First-principles data

Crystal	Space group	Method	Result
Li₈SeS₃O₁₆	P1	DFT (PBEsol)	unit-cell volume (Z = 1) 339.7 Å³
Ta	Im3̄m	DFT-LDA	conventional cell volume (2 atoms) 34.40 Å³; volume per atom 17.20 Å³
Zr₃ON	R3̄	SOGGA	cell volume (hexagonal axes) 419.4 Å³; number of atoms in the cell 30; volume per atom 13.98 Å³
Ba₄AlSn₃	Pmm2	RPBE	unit-cell volume 329.8 Å³; number of formula units Z 1
LiBeCl₃	Cmc2₁	DFT (PBE)	cell volume 442.6 Å³; number of atoms in the cell 20
Ca₃Ga₂O₆	I4/mmm	r2SCAN meta-GGA	cell volume (22 atoms) 268.9 Å³
In₂SnGeTe₆	P31m	BEEF-vdW	unit-cell volume 363.9 Å³; number of atoms in the cell 10
TiMnSnSb	P3m1	r2SCAN+rVV10	cell volume (4 atoms) 85.12 Å³
beta-NaMnO₂	-	r2SCAN+U	unit cell volume 86.72 Å³; number of atoms in the cell 8
Si3GeC6	Cm	DFT (PBEsol)	unit-cell volume (20 atoms) 200.4 Å³
TiHgSe₂	R3m	r2SCAN meta-GGA	volume of the unit cell (hexagonal axes) 302.1 Å³; number of formula units Z 3
TaOBr₂I	C2/m	rVV10	unit cell volume 560.3 Å³; number of formula units Z 4
Ta₃Ag₂	Fmmm	PET-OMat-S (machine-learned potential)	cell volume V (20 atoms) 357.9 Å³
Hf3N4	R-3m	r2SCAN+rVV10	cell volume V (hexagonal axes, Z = 3) 249.9 Å³; volume per atom 11.90 Å³
Pb₂BeS₂Se	P3m1	DFT (PBEsol)	unit cell volume 137.6 Å³; number of formula units Z 1
AgHg₂InSe₄	Ama2	GAM	unit cell volume 1020 Å³; number of atoms in the cell 32